1. neodymium tetraboride in P4/mbm: r²SCAN+D3 cell volume 213.6 Å³, number of formula units Z 4, volume per atom 10.68 Å³
2. scandium indium nitride Sc3InN4 in P21/m: DFT (PBEsol) cell volume 184.6 Å³, number of formula units Z 2
3. gadolinium iron boride GdFeB4 in Pbam: PBE+U cell volume (Z = 4) 232.1 Å³
4. ThRh2B2C in I4/mmm: r2SCAN meta-GGA cell volume (Z = 2) 152.6 Å³
5. scandium indium aluminum sulfide Sc24In7AlS48 in R3: r2SCAN meta-GGA cell volume (hexagonal axes) 5114 Å³, number of atoms in the cell 240
6. lutetium bismuth oxide Lu3BiO3 in C2/m: r2SCAN meta-GGA cell volume 493.6 Å³, number of formula units Z 4
7. Ba4PbAt4 in C2/m: r2SCAN meta-GGA cell volume (Z = 2) 957.4 Å³
8. MgTiCuIn intermetallic in P4mm: HSEsol cell volume (Z = 1) 68.70 Å³, volume per atom 17.18 Å³